DFT results

WNb2VO8 (Pmmm, #47) | GGA-PBE | unit cell volume (12 atoms) 137.8 Å³ | volume per atom 11.48 Å³
open-framework Si (Si24) | GGA-PBE | cell volume V 529.8 Å³ | number of atoms in the cell 24
InGaO3 (Cm, #8) | GGA-PBEsol | cell volume V 239.6 Å³ | number of formula units Z 4
CdAlGe3Si3AsSe (R3m, #160) | r²SCAN | cell volume (hexagonal axes, Z = 3) 699.9 Å³
BaBi2B2O7 (R32) | MS-PBEl | cell volume (hexagonal axes, 36 atoms) 536.6 Å³
RbLiSO4 (P6_3, #173) | GGA-PBE | volume of the unit cell (Z = 2) 219.7 Å³
ordered ScAs0.5Sb0.5 (P4/mmm, #123) | MACE-MPA-0 (machine-learned potential) | unit cell volume (4 atoms) 93.01 Å³ | volume per atom 23.25 Å³
Pd2Ge (P6_3/mmc, #194) | SCAN+rVV10 | volume of the unit cell (Z = 2) 87.99 Å³
SrLa3Al8 (P3m1, #156) | r²SCAN+SOC | cell volume V (12 atoms) 272.5 Å³ | volume per atom 22.71 Å³
ZnMnCr4Te8 (F-43m, #216) | r²SCAN+rVV10 | unit cell volume (56 atoms) 1483 Å³ | volume per atom 26.48 Å³
L12 YIn3 | r²SCAN | unit cell volume (4 atoms) 98.44 Å³
MnMoTeBr3 (Pm, #6) | r²SCAN+U+rVV10 | cell volume 170.8 Å³ | number of atoms in the cell 6
SnHg2Se2Te (P3m1, #156) | LDA | cell volume V (Z = 1) 147.6 Å³
Cs2Be2PtSe4 (Cmc2_1, #36) | r²SCAN+rVV10 | volume of the unit cell (Z = 4) 922.0 Å³ | volume per atom 25.61 Å³
LiAuSe (Cmcm, #63) | HSE | conventional cell volume 301.7 Å³ | number of formula units Z 4
Hg6Se5Te (P3m1, #156) | SevenNet-0 (machine-learned potential) | unit-cell volume (12 atoms) 382.4 Å³
GeSb4Te4 (P-3m1) | r²SCAN+D4 | volume of the conventional unit cell (9 atoms) 279.7 Å³
CdZnMn4O8 (F222) | GGA-PBEsol | cell volume V 627.8 Å³ | number of atoms in the cell 56
Ta2PtPd (Cmmm) | HSEsol | unit-cell volume (8 atoms) 125.3 Å³ | volume per atom 15.67 Å³
eta-Hf3N2 (R-3m, #166) | r²SCAN | unit cell volume (hexagonal axes) 207.4 Å³ | number of formula units Z 3 | volume per atom 13.83 Å³
SnCdSSe (R3m, #160) | GGA-PBE | unit cell volume (hexagonal axes) 294.5 Å³ | number of atoms in the cell 12 | volume per atom 24.54 Å³
C (Fd-3m, #227) | optB86b-vdW | volume of the unit cell 45.56 Å³ | number of atoms in the cell 8
ScAl2N3 (Cc, #9) | GGA-PBE | unit cell volume 280.0 Å³ | number of atoms in the cell 24 | volume per atom 11.67 Å³
Sr2CdSb2 (Cmc2_1, #36) | HSE | volume of the conventional unit cell 682.0 Å³ | number of formula units Z 4
Mn (Im-3m, #229) | GGA-PBE | conventional cell volume (2 atoms) 21.90 Å³
Sb3InO4Se2 (Amm2) | GGA-PBEsol | cell volume (Z = 2) 331.2 Å³
BaZnO2 (Cmcm, #63) | r²SCAN | volume of the unit cell (Z = 4) 248.4 Å³
LiSbBr4 (R-3m, #166) | PET-MAD-S 1.6+D3(BJ) (machine-learned potential) | volume of the unit cell (hexagonal axes, 18 atoms) 475.9 Å³
Ru9Ni (P-6m2) | GFN1-xTB (tight binding) | unit cell volume 140.1 Å³ | number of atoms in the cell 10 | volume per atom 14.01 Å³
HgCdTe2 (P-4m2, #115) | HSEsol | unit cell volume 135.7 Å³ | number of formula units Z 1 | volume per atom 33.93 Å³
InS (Pnnm, #58) | r²SCAN | volume of the unit cell (8 atoms) 198.8 Å³ | volume per atom 24.85 Å³
La4GePTe2 (P2/m, #10) | HSE | conventional cell volume (Z = 1) 251.9 Å³ | volume per atom 31.49 Å³